Computed values

Pd1 S6 Ta2 (C2/m, No. 12) was studied in rev-vdW-DF2, where its unit cell volume equals 345.1 Å³ and its number of atoms in the cell equals 18.
Ti4IrCu (P4/mmm) was studied in PBEsol, where its unit cell volume (6 atoms) equals 89.92 Å³.
Within PBEsol, Al5 Ga1 P6 (P3m1, No. 156) is found to have a unit cell volume (12 atoms) of 244.9 Å³.
Within PBEsol, Ba1 Bi4 Ca1 Mg4 (Cmme, No. 67) is found to have a unit cell volume of 1209 Å³ and a number of formula units Z of 4.